Computed values

compound	space group	theory	result
MnPt12Sn3	P4/mmm	DFT-r2SCAN	unit cell volume (Z = 1) 255.7 Å³
hexagonal HfZrN2	P-6m2	WC	unit cell volume 46.61 Å³; number of formula units Z 1
trigonal PSCl	P3m1	rev-vdW-DF2	cell volume (Z = 1) 61.02 Å³
CsRbZn2Br6	P-6m2	PET-OMat-S (machine-learned potential)	unit cell volume (10 atoms) 333.4 Å³
tetragonal Cs2TeCl4Br2	I4/mmm	SCAN	unit-cell volume (Z = 2) 605.7 Å³
trigonal InGa3As4	P3m1	DFT-PBE	cell volume 201.5 Å³; number of formula units Z 1
rhombohedral KBiO2	R-3m	DFT (LDA)	conventional cell volume (hexagonal axes, Z = 3) 200.4 Å³; volume per atom 16.70 Å³
cubic GeH4	P-43m	r2SCAN+D4	unit cell volume (Z = 1) 77.15 Å³; volume per atom 15.43 Å³
CaTi2N3	Immm	DFT-r2SCAN	volume of the conventional unit cell 142.2 Å³; number of formula units Z 2; volume per atom 11.85 Å³
trigonal LiMo3S6	P-3m1	PBE+D3(BJ)	unit cell volume (10 atoms) 158.7 Å³
orthorhombic Ti2V2GaS8	Imm2	SevenNet-l3i5 (machine-learned potential)	conventional cell volume (Z = 2) 487.4 Å³
monoclinic Rb2AgCeF6	P21/c	r2SCAN+U	cell volume V 392.4 Å³; number of formula units Z 2
tetragonal CrVO4	I41md	DFT-PBE	conventional cell volume (24 atoms) 238.2 Å³; volume per atom 9.923 Å³
cubic CsCuTeSe3	P213	DFT-r2SCAN	unit-cell volume (24 atoms) 878.2 Å³; volume per atom 36.59 Å³
monoclinic Ca2TiIrO6	P21/c	DFT-r2SCAN	unit cell volume 225.6 Å³; number of formula units Z 2
D022 VPt3	I4/mmm	SevenNet-0 (machine-learned potential)	volume of the unit cell 120.3 Å³; number of atoms in the cell 8
tetragonal La2MgPd3As4	P-4m2	DFT-r2SCAN	volume of the unit cell 203.3 Å³; number of atoms in the cell 10
cubic Na2VNbO6	Fm-3m	DFT-PBEsol	cell volume V (Z = 4) 448.7 Å³
rhombohedral ordered Zr0.8Hf0.2N	R-3m	DFT-r2SCAN	cell volume (hexagonal axes, 30 atoms) 358.7 Å³
orthorhombic Mo3ReS8	Pmm2	rev-vdW-DF2	volume of the unit cell 212.9 Å³; number of formula units Z 1
rhombohedral Cd2HfSnO6	R3	TM	volume of the unit cell (hexagonal axes, 30 atoms) 379.0 Å³
Be2B2O5	C2	DFT-r2SCAN	volume of the conventional unit cell (Z = 4) 249.5 Å³
tetragonal K2CuAuCl6	I4/mmm	PET-MAD-S 1.6 (machine-learned potential)	volume of the conventional unit cell 513.5 Å³; number of formula units Z 2
orthorhombic RbKSe	Pnma	MACE-MPA-0 (machine-learned potential)	conventional cell volume 442.0 Å³; number of formula units Z 4